Simulation summary

r2SCAN run on VCo3Ni12 (P4/mmm) finished: unit cell volume (16 atoms) = 171.5 Å³
PBEsol run on Al₂InF₉ (No. 164) finished: unit cell volume (Z = 1) = 163.0 Å³, volume per atom = 13.59 Å³